{"compound": "FeAgO3", "space_group": "#148", "method": "r2SCAN+U", "Fermi-level DOS projected onto Ag 4d orbitals (per eV per Ag atom)": 0.12, "Fermi-level DOS projected onto Fe 3d orbitals (per eV per Fe atom)": 0.085, "Fermi-level DOS projected onto O 2p orbitals (per eV per O atom)": 0.16}
{"compound": "AgTi2HfN", "space_group": "#123", "method": "r2SCAN meta-GGA", "Fermi-level DOS projected onto Hf 5d orbitals (per eV per Hf atom)": 0.38, "Fermi-level DOS projected onto Ti 3d orbitals (per eV per Ti atom)": 0.78, "Fermi-level DOS projected onto Ag 4d orbitals (per eV per Ag atom)": 0.054, "Fermi-level DOS projected onto N 2p orbitals (per eV per N atom)": 0.029}
{"compound": "MoTa2", "space_group": "#139", "method": "r2SCAN meta-GGA", "Fermi-level DOS projected onto Ta 5d orbitals (per eV per Ta atom)": 0.70, "Fermi-level DOS projected onto Mo 4d orbitals (per eV per Mo atom)": 0.96}
{"compound": "Sn6V6Nb", "space_group": "#191", "method": "r2SCAN meta-GGA", "Fermi-level DOS projected onto Nb 4d orbitals (per eV per Nb atom)": 0.66, "Fermi-level DOS projected onto V 3d orbitals (per eV per V atom)": 0.68, "Fermi-level DOS projected onto Sn 5s orbitals (per eV per Sn atom)": 0.009, "Fermi-level DOS projected onto Sn 5p orbitals (per eV per Sn atom)": 0.070}
{"compound": "WZr10Sb5", "space_group": "#97", "method": "r2SCAN meta-GGA", "Fermi-level DOS projected onto Zr 4d orbitals (per eV per Zr atom)": 0.97, "Fermi-level DOS projected onto W 5d orbitals (per eV per W atom)": 0.87, "Fermi-level DOS projected onto Sb 5s orbitals (per eV per Sb atom)": 0.014, "Fermi-level DOS projected onto Sb 5p orbitals (per eV per Sb atom)": 0.11}
{"compound": "Ba3LaFe2O9", "space_group": "P-3m1", "method": "r2SCAN+U", "Fermi-level DOS projected onto Ba 5d orbitals (per eV per Ba atom)": 0.004, "Fermi-level DOS projected onto La 5d orbitals (per eV per La atom)": 0.046, "Fermi-level DOS projected onto La 4f orbitals (per eV per La atom)": 0.044, "Fermi-level DOS projected onto Fe 3d orbitals (per eV per Fe atom)": 0.22, "Fermi-level DOS projected onto O 2p orbitals (per eV per O atom)": 0.20}
{"compound": "YCoRuP2", "space_group": "I-4m2", "method": "r2SCAN meta-GGA", "Fermi-level DOS projected onto Y 4d orbitals (per eV per Y atom)": 0.46, "Fermi-level DOS projected onto Co 3d orbitals (per eV per Co atom)": 0.60, "Fermi-level DOS projected onto Ru 4d orbitals (per eV per Ru atom)": 0.53, "Fermi-level DOS projected onto P 3p orbitals (per eV per P atom)": 0.15}
{"compound": "RhNi4Y2Ge3", "space_group": "#115", "method": "r2SCAN meta-GGA", "Fermi-level DOS projected onto Y 4d orbitals (per eV per Y atom)": 0.60, "Fermi-level DOS projected onto Ni 3d orbitals (per eV per Ni atom)": 0.85, "Fermi-level DOS projected onto Rh 4d orbitals (per eV per Rh atom)": 1.28, "Fermi-level DOS projected onto Ge 4s orbitals (per eV per Ge atom)": 0.052, "Fermi-level DOS projected onto Ge 4p orbitals (per eV per Ge atom)": 0.46}
{"compound": "InMgCa", "space_group": "#62", "method": "r2SCAN meta-GGA", "Fermi-level DOS projected onto Ca 3d orbitals (per eV per Ca atom)": 0.50, "Fermi-level DOS projected onto In 5s orbitals (per eV per In atom)": 0.022, "Fermi-level DOS projected onto In 5p orbitals (per eV per In atom)": 1.04}
{"compound": "RuNi3La4", "space_group": "#25", "method": "r2SCAN meta-GGA", "Fermi-level DOS projected onto La 5d orbitals (per eV per La atom)": 0.73, "Fermi-level DOS projected onto La 4f orbitals (per eV per La atom)": 0.075, "Fermi-level DOS projected onto Ni 3d orbitals (per eV per Ni atom)": 0.30, "Fermi-level DOS projected onto Ru 4d orbitals (per eV per Ru atom)": 0.46}
{"compound": "AgPd2Sc", "space_group": "#123", "method": "r2SCAN meta-GGA", "Fermi-level DOS projected onto Sc 3d orbitals (per eV per Sc atom)": 0.16, "Fermi-level DOS projected onto Pd 4d orbitals (per eV per Pd atom)": 0.051, "Fermi-level DOS projected onto Ag 4d orbitals (per eV per Ag atom)": 0.031}
{"compound": "Sc5CAs2", "space_group": "#55", "method": "r2SCAN meta-GGA", "Fermi-level DOS projected onto Sc 3d orbitals (per eV per Sc atom)": 0.77, "Fermi-level DOS projected onto C 2p orbitals (per eV per C atom)": 0.093, "Fermi-level DOS projected onto As 4s orbitals (per eV per As atom)": 0.005, "Fermi-level DOS projected onto As 4p orbitals (per eV per As atom)": 0.040}